{"formula": "AuNi2Sn", "sg": "Amm2, #38", "xc": "MACE-MPA-0 (machine-learned potential)", "cell volume V [Å³]": 243.6, "number of atoms in the cell": 16}
{"formula": "Au2CdSe4Si", "sg": "I-42m, #121", "xc": "DFT-r2SCAN", "cell volume V (Z = 2) [Å³]": 405.2}
{"formula": "ZrCu5", "sg": "F-43m", "xc": "r2SCAN+rVV10", "cell volume V [Å³]": 314.2, "number of formula units Z": 4}
{"formula": "Mo3Nb3Pt2", "sg": "R32, #155", "xc": "DFT-r2SCAN", "cell volume V (hexagonal axes, Z = 3) [Å³]": 393.7}
{"formula": "HfSe8Ti2Zr", "sg": "Pmm2, #25", "xc": "MACE-MPA-0+D3(BJ) (machine-learned potential)", "cell volume V [Å³]": 286.9, "number of atoms in the cell": 12}
{"formula": "CaRbSb", "sg": "P4/nmm, #129", "xc": "optPBE-vdW", "cell volume V (Z = 2) [Å³]": 247.1}
{"formula": "GeLa6Ni2", "sg": "Immm, #71", "xc": "DFT-r2SCAN", "cell volume V (36 atoms) [Å³]": 1031}
{"formula": "Ge3SeTe2", "sg": "P3m1, #156", "xc": "DFT-HSE06", "cell volume V [Å³]": 156.1, "number of formula units Z": 1}
{"formula": "AsIn6Sb5", "sg": "P3m1, #156", "xc": "PBEsol+D3(BJ)", "cell volume V [Å³]": 395.6, "number of formula units Z": 1, "volume per atom [Å³]": 32.97}
{"formula": "O2RbSc", "sg": "R-3m, #166", "xc": "optB88-vdW", "cell volume V (hexagonal axes, 12 atoms) [Å³]": 177.4}
{"formula": "Ca3GaO", "sg": "Pm-3m, #221", "xc": "DFT-r2SCAN", "cell volume V [Å³]": 108.7, "number of formula units Z": 1}
{"formula": "Ag2Mg2TeO6", "sg": "C2/m", "xc": "DFT-r2SCAN", "cell volume V (22 atoms) [Å³]": 303.6}
{"formula": "Ba2UCdO6", "sg": "Fm-3m", "xc": "DFT-PBEsol", "cell volume V (40 atoms) [Å³]": 635.6, "volume per atom [Å³]": 15.89}
{"formula": "rocksalt zinc telluride", "sg": "Fm-3m, #225", "xc": "DFT-HSE06", "cell volume V [Å³]": 188.7, "number of atoms in the cell": 8, "volume per atom [Å³]": 23.58}
{"formula": "Cd2GeN4Si", "sg": "Pc, #7", "xc": "SevenNet-0 (machine-learned potential)", "cell volume V [Å³]": 205.9, "number of atoms in the cell": 16}
{"formula": "GeO2Sn", "sg": "P21/m, #11", "xc": "rev-vdW-DF2", "cell volume V [Å³]": 131.0, "number of formula units Z": 2}
{"formula": "GeO8Si3", "sg": "C2/m, #12", "xc": "rigid-ion Morse (force field)", "cell volume V [Å³]": 206.6, "number of formula units Z": 2, "volume per atom [Å³]": 8.610}
{"formula": "AgGa2Pd", "sg": "P21, #4", "xc": "DFT-r2SCAN", "cell volume V [Å³]": 254.2, "number of atoms in the cell": 16}
{"formula": "Ag2AlGaS4", "sg": "I-4, #82", "xc": "WC", "cell volume V [Å³]": 339.5, "number of atoms in the cell": 16}
{"formula": "SrMgYWO6", "sg": "Cm", "xc": "vdW-DF-C09", "cell volume V [Å³]": 257.1, "number of atoms in the cell": 20}
{"formula": "Na2SbBr4", "sg": "I4/mmm", "xc": "DFT-PBE", "cell volume V [Å³]": 441.6, "number of atoms in the cell": 14}
{"formula": "As2Ga5P3", "sg": "R3m, #160", "xc": "DFT-PBE", "cell volume V (hexagonal axes) [Å³]": 658.8, "number of formula units Z": 3, "volume per atom [Å³]": 21.96}
{"formula": "Ba2SiO3(TeO3)", "sg": "P212121", "xc": "DFT-HSE06", "cell volume V (40 atoms) [Å³]": 705.2}
{"formula": "Hf3MoN2", "sg": "C2, #5", "xc": "DFT-r2SCAN", "cell volume V [Å³]": 176.1, "number of atoms in the cell": 12}